Calculated properties

r²SCAN run on Pd5Sn2 in Cccm finished: N_4d(EF) of Pd in states/(eV·Pd atom) = 0.27, N_5s(EF) of Sn in states/(eV·Sn atom) = 0.089, N_5p(EF) of Sn in states/(eV·Sn atom) = 0.37
r²SCAN run on NaLiZn2F6 in C2/c finished: electron effective mass at 2° from the c axis = 0.64 m_0, conduction-band effective mass normal to that direction = 0.69 m_0
r2SCAN+U run on Cs₂Li₃FeO₄ in #72 finished: electron effective mass mn* (density of states) = 19 m_0, electron effective density of states (Nc) at 300 K = 2.1e+21 cm^-3, spacing of the two lowest conduction bands in the spin channel of the CBM = 0.00 eV, valence-band hole effective mass = 27 m_0, hole DOS mass mdh = 14 m_0, effective density of states at the valence band edge at 300 K = 1.3e+21 cm^-3
r²SCAN run on Ga₂Si₂O₇ in #14, at 300 K finished: lattice thermal conductivity κL = 10 W m-1 K-1, lattice thermal conductivity without isotope scattering = 10 W m-1 K-1, lattice thermal conductivity at a grain size of 100 nm = 5.6 W m-1 K-1, lattice thermal diffusivity = 4.1 mm²/s, CV = 2.48 MJ/(m³ K), heat-capacity-weighted anharmonic linewidth (% of frequency) = 1.5
r²SCAN run on Zr6IrZn3 in P21/m finished: number of 4d electrons per zirconium atom in filled states = 3.3, mean energy of the filled zirconium 4d states measured from the Fermi level = -1.76 eV, number of 5d electrons per iridium atom in filled states = 7.9, mean energy of the filled iridium 5d states measured from the Fermi level = -3.50 eV, number of 3d electrons per zinc atom in filled states = 9.9, mean energy of the filled zinc 3d states measured from the Fermi level = -7.20 eV
r²SCAN run on Na2BaSr2Sn2 in R-3m finished: formation energy = -0.54 eV/atom
GGA-PBEsol run on NaBeP in #187 finished: min. optical phonon freq. at Γ (imag. as negative) = 147.8 cm⁻¹, mean clamped-ion dielectric constant = 7.127, directionally averaged long-wavelength refractive index = 2.670
sX-LDA run on Er3GaO in Pm-3m finished: magnetic moment per atom = 2.01 μB/atom
GGA-PBEsol run on HfSi₃C₄ in #38 finished: Debye temperature from elastic wave velocities = 592.8 K, directionally averaged hole effective mass (harmonic mean) = 1.422 m_0
r2SCAN+rVV10 run on kyanite (Al₂SiO₅) finished: bulk elastic modulus = 195 GPa [experiment: bulk modulus = 184 GPa (kyanite, 300 K)]
r2SCAN+rVV10 run on Cs2MoO2S2 in P21/c finished: bulk elastic modulus = 18 GPa
r²SCAN run on CoNi in #166 finished: unscreened free-electron (Drude) plasma energy = 7.56 eV, minimum Drude plasma frequency over polarization directions = 6.85 eV, lowest plasmon energy ħω_pl = 11.89 eV, −ε1/ε2 at 633 nm = 0.49, total solar absorptance of an opaque surface = 28 %, visible light transmittance of a 10 nm film = 19 %
r2SCAN+rVV10 with HSE06 band edges run on ZnO(10-10) [P6₃mc] grown on 6H SiC(0001)B finished: valence band lineup (film measured from the substrate) = -2.17 eV, conduction band lineup (film measured from the substrate) = -2.57 eV
r²SCAN run on HfZr5N3 in Cmmm finished: mean atoms-in-molecules (AIM) basin volume for Hf = 19.1 Å³, mean atoms-in-molecules (AIM) basin volume for Zr = 17.6 Å³, mean atoms-in-molecules (AIM) basin volume for N = 12.4 Å³
r²SCAN run on WAs in #109, on the lattice of TaAs finished: min. optical phonon freq. at Γ (imag. as negative) = 87.33 cm⁻¹
r2SCAN+rVV10 run on SrBiS₂F in #129 finished: band gap pressure coefficient = -26.4 meV/GPa, calculated V(dE_g/dV) = 1.52 eV, calculated change in the smallest direct energy gap per unit volumetric strain = 1.51 eV, inverse volume compressibility = 57.6 GPa
r2SCAN+rVV10 run on CsAuO in I4/mmm finished: Cs RMS displacement per axis at 298 K = 0.140 angstrom, Au RMS displacement per axis at 298 K = 0.125 angstrom, O RMS displacement per axis at 298 K = 0.138 angstrom
HSE run on BaWS₄ in #14 finished: calculated Eg = 2.56 eV
HSE run on AlV₂O₆F·2H₂O in #12 finished: calculated Eg = 4.45 eV
HSE run on RbCaBr₂F in #123 finished: calculated Eg = 5.85 eV
r²SCAN run on La(SeH)₂Cl in #11 finished: CB effective mass me* at 3° from the a* direction = 1.1 m_0, conduction-band effective mass normal to that direction = 1.6 m_0
r2SCAN+U run on TbCu₃Fe₄O₁₂ in #204 (remark: 4f levels left out; 4f moments left out) finished: band gap pressure coefficient = -7.0 meV/GPa, calculated V(dE_g/dV) = 1.48 eV, calculated change in the smallest direct energy gap per unit volumetric strain = 1.66 eV, d(log moment)/d(log volume) = 0.14, inverse volume compressibility = 212 GPa
r2SCAN+rVV10 with HSE06 band edges run on Bi3SbTe6 in R-3m, Sb vacancy, in the growth that favours it most finished: formation energy with the Fermi level at midgap = 0.75 eV
r²SCAN run on ZnMn₃N₂ in #194 finished: volume per atom = 11.0 Å^3/atom
r2SCAN+rVV10 run on Rb₂KGaBr₄ in #10 finished: average electron effective mass = 0.68 m_0
r²SCAN run on Sr₃Ta₅O₁₅ in #127 finished: nearest-neighbour bond length d(Ta–O) = 1.97 angstrom, nearest-neighbour bond length d(Sr–O) = 2.71 angstrom
r²SCAN run on K3ReO2(CN)4 in P-1 finished: mean K on-site force constant = 33 N/m, mean Re on-site force constant = 623 N/m, mean C on-site force constant = 712 N/m, mean O on-site force constant = 245 N/m, mean N on-site force constant = 616 N/m
r²SCAN run on Ir₂Si in #189 finished: volume per atom = 13.9 Å^3/atom
r²SCAN run on LiZr₄S₈ in #216 finished: N_4d(EF) of Zr in states/(eV·Zr atom) = 0.74, N_3p(EF) of S in states/(eV·S atom) = 0.061
r2SCAN+rVV10 with HSE06 band edges run on BaCaZnP₂ in #36, Ca vacancy defect, in the growth that favours it most (remark: further charges may be stable) finished: E_f(q = +2, EF = E_VBM) = 2.29 eV, E_f(q = 0, EF = E_VBM) = 2.48 eV, E_f(q = -2, EF = E_VBM) = 2.96 eV
r2SCAN+rVV10 run on TaSi₂(0001) [P6₄22] deposited on HfSe₂(0001) [P-3m1] finished: shortest film–substrate distance = 2.74 angstrom, interface dipole Δ = -0.646 eV
r²SCAN run on Ni₂Cu₃ in #164 finished: volumetric mass density = 8.247 g/cm3, mean distance to the closest neighbouring atom = 2.347 angstrom, cell length a = 3.882 angstrom, c-axis lattice parameter = 4.751 angstrom, d_avg (Cu site to first-shell neighbours) = 2.533 angstrom